Simulation summary

formula	space group	theory	result
tetragonal MgIrLi₂	P4/mmm, tetragonal	PET-MAD-S 1.6 (machine-learned potential)	conventional cell volume (4 atoms) 58.89 Å³
2H-germanium	-	r²SCAN	cell volume (4 atoms) 91.19 Å³
orthorhombic Cs₂Sb	Pnma, orthorhombic	r²SCAN+D3(BJ)-ATM	volume of the conventional unit cell 1155 Å³; number of atoms in the cell 24
hexagonal Ti₂AlN	P6₃/mmc, hexagonal	r²SCAN+D4	cell volume V 103.7 Å³; number of atoms in the cell 8